Computed values

[r²SCAN] Y4Rh3Zn (space group P4/mmm) (remark: metallic, and in good metals electrons carry most of the heat): Pugh's ratio B/G = 3.04, longitudinal elastic wave velocity (vl) = 4.42 km s⁻¹, shear-wave speed cs = 2.12 km s⁻¹, average sound velocity = 2.38 km s⁻¹, Debye temperature θD = 259 K, minimum phonon thermal conductivity = 0.64 W/m·K
[r²SCAN+rVV10] Ta2PtTe6 (space group C2/m) (remark: metallic, and in good metals electrons carry most of the heat): Pugh's ratio B/G = 2.57, longitudinal elastic wave velocity (vl) = 2.55 km s⁻¹, shear-wave speed cs = 1.29 km s⁻¹, average sound velocity = 1.44 km s⁻¹, Debye temperature θD = 143 K, minimum phonon thermal conductivity = 0.31 W/m·K
[r²SCAN] Zr2CrPt9 (space group P4/mmm) (remark: metallic, and in good metals electrons carry most of the heat): Pugh's ratio B/G = 2.37, longitudinal elastic wave velocity (vl) = 4.59 km s⁻¹, shear-wave speed cs = 2.39 km s⁻¹, average sound velocity = 2.67 km s⁻¹, Debye temperature θD = 317 K, minimum phonon thermal conductivity = 0.83 W/m·K
[r²SCAN] Na2SiP2 (space group Ibam): Pugh's ratio B/G = 2.35, longitudinal elastic wave velocity (vl) = 5.13 km s⁻¹, shear-wave speed cs = 2.67 km s⁻¹, average sound velocity = 2.99 km s⁻¹, Debye temperature θD = 319 K, minimum phonon thermal conductivity = 0.75 W/m·K
[r²SCAN+U+rVV10] molybdenum dioxide (space group R3m): Pugh's ratio B/G = 1.78, longitudinal elastic wave velocity (vl) = 5.56 km s⁻¹, shear-wave speed cs = 3.15 km s⁻¹, average sound velocity = 3.50 km s⁻¹, Debye temperature θD = 466 K, minimum phonon thermal conductivity = 1.3 W/m·K
[r²SCAN] LaRhIn2 (space group Cmcm) (remark: metallic, and in good metals electrons carry most of the heat): Pugh's ratio B/G = 2.88, longitudinal elastic wave velocity (vl) = 3.75 km s⁻¹, shear-wave speed cs = 1.83 km s⁻¹, average sound velocity = 2.05 km s⁻¹, Debye temperature θD = 214 K, minimum phonon thermal conductivity = 0.51 W/m·K
[r²SCAN] LiSr4Si4N8F (space group P4nc): Pugh's ratio B/G = 1.49, longitudinal elastic wave velocity (vl) = 7.74 km s⁻¹, shear-wave speed cs = 4.61 km s⁻¹, average sound velocity = 5.10 km s⁻¹, Debye temperature θD = 641 K, minimum phonon thermal conductivity = 1.7 W/m·K
[r²SCAN+rVV10] Ba8PtGa2 (space group C2/m) (remark: metallic, and in good metals electrons carry most of the heat): Pugh's ratio B/G = 2.10, longitudinal elastic wave velocity (vl) = 2.11 km s⁻¹, shear-wave speed cs = 1.14 km s⁻¹, average sound velocity = 1.27 km s⁻¹, Debye temperature θD = 104 K, minimum phonon thermal conductivity = 0.18 W/m·K
[r²SCAN] BaHf2N3 (space group Immm) (remark: metallic, and in good metals electrons carry most of the heat): Pugh's ratio B/G = 1.91, longitudinal elastic wave velocity (vl) = 5.35 km s⁻¹, shear-wave speed cs = 2.97 km s⁻¹, average sound velocity = 3.31 km s⁻¹, Debye temperature θD = 397 K, minimum phonon thermal conductivity = 1.0 W/m·K
[r²SCAN] Ca2LaPd (space group Cmcm): Pugh's ratio B/G = 1.94, longitudinal elastic wave velocity (vl) = 3.31 km s⁻¹, shear-wave speed cs = 1.83 km s⁻¹, average sound velocity = 2.04 km s⁻¹, Debye temperature θD = 190 K, minimum phonon thermal conductivity = 0.38 W/m·K
[r²SCAN+rVV10] AlC3NH8Cl2 (space group P-1): Pugh's ratio B/G = 1.92, longitudinal elastic wave velocity (vl) = 3.49 km s⁻¹, shear-wave speed cs = 1.94 km s⁻¹, average sound velocity = 2.16 km s⁻¹, Debye temperature θD = 288 K, minimum phonon thermal conductivity = 0.82 W/m·K
[r²SCAN+rVV10] NaDySe2 (space group R-3m): Pugh's ratio B/G = 1.48, longitudinal elastic wave velocity (vl) = 3.87 km s⁻¹, shear-wave speed cs = 2.31 km s⁻¹, average sound velocity = 2.55 km s⁻¹, Debye temperature θD = 260 K, minimum phonon thermal conductivity = 0.55 W/m·K
[r²SCAN] HfTi3N2 (space group P-3m1) (remark: metallic, and in good metals electrons carry most of the heat): Pugh's ratio B/G = 2.06, longitudinal elastic wave velocity (vl) = 6.33 km s⁻¹, shear-wave speed cs = 3.44 km s⁻¹, average sound velocity = 3.83 km s⁻¹, Debye temperature θD = 483 K, minimum phonon thermal conductivity = 1.3 W/m·K
[r²SCAN] BaAl2P2 (space group P21/m): Pugh's ratio B/G = 1.58, longitudinal elastic wave velocity (vl) = 5.38 km s⁻¹, shear-wave speed cs = 3.15 km s⁻¹, average sound velocity = 3.49 km s⁻¹, Debye temperature θD = 359 K, minimum phonon thermal conductivity = 0.78 W/m·K
[r²SCAN+rVV10] BaCu2SnSe3S (space group P1): Pugh's ratio B/G = 2.10, longitudinal elastic wave velocity (vl) = 3.43 km s⁻¹, shear-wave speed cs = 1.85 km s⁻¹, average sound velocity = 2.06 km s⁻¹, Debye temperature θD = 208 K, minimum phonon thermal conductivity = 0.46 W/m·K
[r²SCAN] Ca3Au4P2 (space group C2/m) (remark: metallic, and in good metals electrons carry most of the heat): Pugh's ratio B/G = 2.23, longitudinal elastic wave velocity (vl) = 3.79 km s⁻¹, shear-wave speed cs = 2.01 km s⁻¹, average sound velocity = 2.24 km s⁻¹, Debye temperature θD = 241 K, minimum phonon thermal conductivity = 0.56 W/m·K
[r²SCAN+U] Cs2NiF5 (space group P4/mmm): Pugh's ratio B/G = 1.73, longitudinal elastic wave velocity (vl) = 3.34 km s⁻¹, shear-wave speed cs = 1.90 km s⁻¹, average sound velocity = 2.12 km s⁻¹, Debye temperature θD = 229 K, minimum phonon thermal conductivity = 0.52 W/m·K
[r²SCAN] FeGeOS (space group P212121): Pugh's ratio B/G = 1.90, longitudinal elastic wave velocity (vl) = 4.44 km s⁻¹, shear-wave speed cs = 2.47 km s⁻¹, average sound velocity = 2.75 km s⁻¹, Debye temperature θD = 313 K, minimum phonon thermal conductivity = 0.76 W/m·K
[r²SCAN] Pd6PtAg2 (space group C2/m) (remark: metallic, and in good metals electrons carry most of the heat): Pugh's ratio B/G = 3.51, longitudinal elastic wave velocity (vl) = 4.27 km s⁻¹, shear-wave speed cs = 1.94 km s⁻¹, average sound velocity = 2.19 km s⁻¹, Debye temperature θD = 261 K, minimum phonon thermal conductivity = 0.73 W/m·K
[r²SCAN] MgTiPd2Bi2 (space group I-42d): Pugh's ratio B/G = 2.73, longitudinal elastic wave velocity (vl) = 3.98 km s⁻¹, shear-wave speed cs = 1.97 km s⁻¹, average sound velocity = 2.21 km s⁻¹, Debye temperature θD = 237 K, minimum phonon thermal conductivity = 0.57 W/m·K
[r²SCAN+rVV10] MgTe (space group Fm-3m): Pugh's ratio B/G = 1.47, longitudinal elastic wave velocity (vl) = 4.51 km s⁻¹, shear-wave speed cs = 2.70 km s⁻¹, average sound velocity = 2.99 km s⁻¹, Debye temperature θD = 300 K, minimum phonon thermal conductivity = 0.63 W/m·K
[r²SCAN] Ti2RuB2 (space group P4/mbm) (remark: metallic, and in good metals electrons carry most of the heat): Pugh's ratio B/G = 1.27, longitudinal elastic wave velocity (vl) = 8.81 km s⁻¹, shear-wave speed cs = 5.46 km s⁻¹, average sound velocity = 6.02 km s⁻¹, Debye temperature θD = 809 K, minimum phonon thermal conductivity = 2.2 W/m·K
[r²SCAN] CaCu5-type lanthanum pentanickel (space group P6/mmm) (remark: metallic, and in good metals electrons carry most of the heat): Pugh's ratio B/G = 2.36, longitudinal elastic wave velocity (vl) = 5.18 km s⁻¹, shear-wave speed cs = 2.70 km s⁻¹, average sound velocity = 3.02 km s⁻¹, Debye temperature θD = 373 K, minimum phonon thermal conductivity = 1.0 W/m·K; vs observed: Debye temperature = 351 K (Haucke compound, polycrystal, calorimetric, low-temperature calorimetry)
[r²SCAN] UIrAl (space group P-62m) (remark: metallic, and in good metals electrons carry most of the heat): Pugh's ratio B/G = 2.56, longitudinal elastic wave velocity (vl) = 4.07 km s⁻¹, shear-wave speed cs = 2.06 km s⁻¹, average sound velocity = 2.31 km s⁻¹, Debye temperature θD = 258 K, minimum phonon thermal conductivity = 0.64 W/m·K
[r²SCAN] PuRuB4 (space group Pbam) (remark: metallic, and in good metals electrons carry most of the heat): Pugh's ratio B/G = 1.20, longitudinal elastic wave velocity (vl) = 6.79 km s⁻¹, shear-wave speed cs = 4.27 km s⁻¹, average sound velocity = 4.70 km s⁻¹, Debye temperature θD = 643 K, minimum phonon thermal conductivity = 1.8 W/m·K
[r²SCAN+rVV10] MnFeTe2 (space group P-4m2): Pugh's ratio B/G = 1.52, longitudinal elastic wave velocity (vl) = 2.55 km s⁻¹, shear-wave speed cs = 1.51 km s⁻¹, average sound velocity = 1.67 km s⁻¹, Debye temperature θD = 167 K, minimum phonon thermal conductivity = 0.35 W/m·K
[r²SCAN+rVV10] Bi10Te3 (space group R-3m) (remark: metallic, and in good metals electrons carry most of the heat): Pugh's ratio B/G = 1.81, longitudinal elastic wave velocity (vl) = 2.56 km s⁻¹, shear-wave speed cs = 1.44 km s⁻¹, average sound velocity = 1.61 km s⁻¹, Debye temperature θD = 146 K, minimum phonon thermal conductivity = 0.28 W/m·K
[r²SCAN] MgTiNi (space group P4/nmm) (remark: metallic, and in good metals electrons carry most of the heat): Pugh's ratio B/G = 1.87, longitudinal elastic wave velocity (vl) = 5.46 km s⁻¹, shear-wave speed cs = 3.05 km s⁻¹, average sound velocity = 3.40 km s⁻¹, Debye temperature θD = 404 K, minimum phonon thermal conductivity = 1.0 W/m·K
[r²SCAN] Sr2CaAl9 (space group R-3m) (remark: metallic, and in good metals electrons carry most of the heat): Pugh's ratio B/G = 1.65, longitudinal elastic wave velocity (vl) = 5.98 km s⁻¹, shear-wave speed cs = 3.46 km s⁻¹, average sound velocity = 3.84 km s⁻¹, Debye temperature θD = 411 K, minimum phonon thermal conductivity = 0.93 W/m·K
[r²SCAN+rVV10] BaAg2TiSe3S (space group P1): Pugh's ratio B/G = 2.74, longitudinal elastic wave velocity (vl) = 3.36 km s⁻¹, shear-wave speed cs = 1.66 km s⁻¹, average sound velocity = 1.87 km s⁻¹, Debye temperature θD = 187 K, minimum phonon thermal conductivity = 0.42 W/m·K
[r²SCAN+rVV10] EuCd2Sb2 (space group P-3m1): Pugh's ratio B/G = 2.14, longitudinal elastic wave velocity (vl) = 3.25 km s⁻¹, shear-wave speed cs = 1.75 km s⁻¹, average sound velocity = 1.95 km s⁻¹, Debye temperature θD = 188 K, minimum phonon thermal conductivity = 0.39 W/m·K
[r²SCAN] SrMg2GeSi (space group I4mm) (remark: metallic, and in good metals electrons carry most of the heat): Pugh's ratio B/G = 1.31, longitudinal elastic wave velocity (vl) = 5.61 km s⁻¹, shear-wave speed cs = 3.45 km s⁻¹, average sound velocity = 3.81 km s⁻¹, Debye temperature θD = 399 K, minimum phonon thermal conductivity = 0.86 W/m·K